Calculated properties

When GdMnSi [P4/nmm] is calculated with r2SCAN meta-GGA, the N(E) within ~0.4 eV of E$_F$ is 0.655 states/eV per atom, the spin polarization P close to the Fermi level is -23.11 % and the largest single-site spin moment (m$_{max}$) is 6.928 μ_B.

When HfMn2AsP [P4/mmm] (1 + 1 superlattice) is calculated with LDA (VWN), the N(E) within ~0.4 eV of E$_F$ is 0.810 states/eV per atom.

We ran OFR2 on a manganese-on-molybdenum substitution (Mn$_{\mathrm{Mo}}$) in Ta$_3$Mo$_2$ [I4/mmm] (1/10 substitution) and found that its N(E) within ~0.4 eV of E$_F$ is 0.854 states/eV per atom.

We ran AM05 on neutral titanium on the tin site (Ti$_{\mathrm{Sn}}$) in ScTiSnN [P6$_3$mc] (supercell of 32 atoms) and found that its N(E) within ~0.4 eV of E$_F$ is 0.588 states/eV per atom.

When Sn3Ge2Si [P3m1] (-0.75% biaxial strain in the (0001) plane) is calculated with r2SCAN meta-GGA, the N(E) within ~0.4 eV of E$_F$ is 0.128 states/eV per atom, the strain energy E$_s$ is 1.244 meV/atom and the mean in-plane stress σ$_∥$ (positive = tensile) is -0.863 GPa.

We ran r2SCAN meta-GGA on a neutral palladium vacancy defect (Vac$_{\mathrm{Pd}}$) (next to 1 Au and 11 Pd) in Pd$_4$Au [Immm] (supercell of 35 atoms) and found that its N(E) within ~0.4 eV of E$_F$ is 1.432 states/eV per atom.

We ran HSE06 hybrid DFT on Mg2SnPb3As4 [Pm] and found that its N(E) within ~0.4 eV of E$_F$ is 0.183 states/eV per atom and its formation energy referenced to the R$\bar{3}$m phases of MgSn$_2$As$_2$ and MgPb$_2$As$_2$ is 2.562 meV/atom.

We ran r2SCAN+SOC on Al substituting for Si in CaZn2Si2 [I4/mmm] (1 in 10) and found that its N(E) within ~0.4 eV of E$_F$ is 0.174 states/eV per atom.

We ran TM on a tin-on-magnesium substitution (Sn$_{\mathrm{Mg}}$) in MgRuIrGe [F$\bar{4}$3m] (1/8 substitution) and found that its N(E) within ~0.4 eV of E$_F$ is 0.289 states/eV per atom.

When InAl2N2As [P3m1] is calculated with DFT (PBEsol), the N(E) within ~0.4 eV of E$_F$ is 0.210 states/eV per atom.

When neutral titanium on the tantalum site (Ti$_{\mathrm{Ta}}$) in Ti$_2$Ta$_3$Ge$_3$ [P6$_3$/mcm] (supercell of 32 atoms) is calculated with r2SCAN meta-GGA (remark: doubtful: the cells may differ in a second way, such as a distortion that only some of them made, so their differences needn't come from the stated change), the N(E) within ~0.4 eV of E$_F$ is 0.630 states/eV per atom.

When Ga$_2$Al$_2$N$_3$As [P1] is calculated with PBEsol+D3(BJ), the N(E) within ~0.4 eV of E$_F$ is 0.053 states/eV per atom.

When Hf$_2$ZrW$_3$N$_6$ [P$\bar{6}$2m] is calculated with DFT-LDA, the N(E) within ~0.4 eV of E$_F$ is 0.223 states/eV per atom.

When a neutral iridium vacancy defect (Vac$_{\mathrm{Ir}}$) in Ir$_2$RhAl$_3$ [P4/mmm] (supercell of 24 atoms) is calculated with rev-vdW-DF2, the N(E) within ~0.4 eV of E$_F$ is 0.279 states/eV per atom.

When TaNb$_2$MoS$_8$ [P$\bar{6}$m2] (+1.5% uniaxial deformation along [1$\bar{1}$00]) is calculated with rev-vdW-DF2, the N(E) within ~0.4 eV of E$_F$ is 0.537 states/eV per atom, the strain energy E$_s$ is 2.154 meV/atom and the σ$_{uniaxial}$ (tensile > 0) is 2.448 GPa.

When Ag6BiAsO8 [R3] is calculated with optB88-vdW (remark: doubtful: it relaxed to a cell whose proportions differ from the given one's by over 8%), the N(E) within ~0.4 eV of E$_F$ is 0.569 states/eV per atom.